[r²SCAN shifted to the HSE06 gap] LiNb3Cl8 (Cmce): refractive index in the long-wavelength limit = 2.53, electronic part of the relative permittivity (εel) = 6.42, real part of the complex refractive index at 589 nm = 1.99, long-wavelength Δn = 0.012, birefringence at 589 nm = 0.064, direct absorption onset at α = 1 μm⁻¹ = 1.37 eV
[r²SCAN shifted to the HSE06 gap] PbHgF6 (#148): refractive index in the long-wavelength limit = 1.66, electronic part of the relative permittivity (εel) = 2.75, real part of the complex refractive index at 589 nm = 1.70, long-wavelength Δn = 0.030, birefringence at 589 nm = 0.034, Vd = 23
[r²SCAN+rVV10 shifted to the HSE06 gap] Tl2PuGeSe4 (#10): refractive index in the long-wavelength limit = 3.92, electronic part of the relative permittivity (εel) = 15.4, real part of the complex refractive index at 589 nm = 3.83, long-wavelength Δn = 0.429, birefringence at 589 nm = 0.521, direct absorption onset at α = 1 μm⁻¹ = 0.46 eV
[r²SCAN+rVV10 shifted to the HSE06 gap] KLiAgCl3 (#11): refractive index in the long-wavelength limit = 1.72, electronic part of the relative permittivity (εel) = 2.97, real part of the complex refractive index at 589 nm = 1.75, long-wavelength Δn = 0.026, birefringence at 589 nm = 0.029, Vd = 40
[r²SCAN+rVV10 shifted to the HSE06 gap] KBaUS4 (#107): refractive index in the long-wavelength limit = 2.31, electronic part of the relative permittivity (εel) = 5.35, real part of the complex refractive index at 589 nm = 2.55, long-wavelength Δn = 0.044, birefringence at 589 nm = 0.021, direct absorption onset at α = 1 μm⁻¹ = 2.41 eV
[r²SCAN+rVV10 shifted to the HSE06 gap] C7H9Br4NTi (#41): refractive index in the long-wavelength limit = 1.90, electronic part of the relative permittivity (εel) = 3.63, real part of the complex refractive index at 589 nm = 2.00, long-wavelength Δn = 0.022, birefringence at 589 nm = 0.045, Vd = 11
[r²SCAN+rVV10 shifted to the HSE06 gap] Rb3Sc2CrTe6 (C2/m): refractive index in the long-wavelength limit = 2.79, electronic part of the relative permittivity (εel) = 7.76, real part of the complex refractive index at 589 nm = 3.32, long-wavelength Δn = 0.336, birefringence at 589 nm = 0.604, direct absorption onset at α = 1 μm⁻¹ = 1.34 eV
[r²SCAN+rVV10 shifted to the HSE06 gap] RbReO2F4 (P-421m): refractive index in the long-wavelength limit = 1.60, electronic part of the relative permittivity (εel) = 2.56, real part of the complex refractive index at 589 nm = 1.63, long-wavelength Δn = 0.013, birefringence at 589 nm = 0.015, Vd = 33
[r²SCAN+rVV10 shifted to the HSE06 gap] SnCl4·2H2O (#60): refractive index in the long-wavelength limit = 1.71, electronic part of the relative permittivity (εel) = 2.94, real part of the complex refractive index at 589 nm = 1.74, long-wavelength Δn = 0.103, birefringence at 589 nm = 0.109, Vd = 38
[r²SCAN+U+rVV10 shifted to the HSE06 gap] CsCdVBr6 (C2): refractive index in the long-wavelength limit = 1.81, electronic part of the relative permittivity (εel) = 3.26, real part of the complex refractive index at 589 nm = 1.86, long-wavelength Δn = 0.031, birefringence at 589 nm = 0.045, Vd = 16
[r²SCAN+rVV10 shifted to the HSE06 gap] C8H13N3O5 (#4): refractive index in the long-wavelength limit = 1.61, electronic part of the relative permittivity (εel) = 2.59, real part of the complex refractive index at 589 nm = 1.63, long-wavelength Δn = 0.071, birefringence at 589 nm = 0.075, Vd = 56
[r²SCAN+U shifted to the HSE06 gap] MgMn3O(PO4)3 (#11): refractive index in the long-wavelength limit = 1.85, electronic part of the relative permittivity (εel) = 3.44, real part of the complex refractive index at 589 nm = 1.91, long-wavelength Δn = 0.161, birefringence at 589 nm = 0.192, Vd = 17
[r²SCAN shifted to the HSE06 gap] MgAs4 (#14): refractive index in the long-wavelength limit = 3.35, electronic part of the relative permittivity (εel) = 11.2, real part of the complex refractive index at 589 nm = 3.91, long-wavelength Δn = 0.278, birefringence at 589 nm = 0.513, direct absorption onset at α = 1 μm⁻¹ = 1.25 eV
[r²SCAN+rVV10 shifted to the HSE06 gap] Ba2Ca2BiPO (#107): refractive index in the long-wavelength limit = 2.84, electronic part of the relative permittivity (εel) = 8.09, real part of the complex refractive index at 589 nm = 3.09, long-wavelength Δn = 0.232, birefringence at 589 nm = 0.035, direct absorption onset at α = 1 μm⁻¹ = 0.88 eV
[r²SCAN+U shifted to the HSE06 gap] BaMn(SeO4)2 (R-3): refractive index in the long-wavelength limit = 1.79, electronic part of the relative permittivity (εel) = 3.19, real part of the complex refractive index at 589 nm = 1.81, long-wavelength Δn = 0.040, birefringence at 589 nm = 0.043, Vd = 45
[r²SCAN+U shifted to the HSE06 gap] LiMn2O2(SO4)2 (#1): refractive index in the long-wavelength limit = 2.43, electronic part of the relative permittivity (εel) = 5.93, long-wavelength Δn = 1.666, birefringence at 589 nm = 0.987, direct absorption onset at α = 1 μm⁻¹ = 1.65 eV, calculated E_onset − Eg = 0.00 eV